With r2SCAN+rVV10 with HSE06 band edges, we obtain for O replacing As (O_As) in ordered Mg0.5Cd0.5GeAs2 (No. 82) an acceptor ionization energy (0/-1) of 0.54 eV and a trap depth E_c − E_t (0/-1) of 0.58 eV.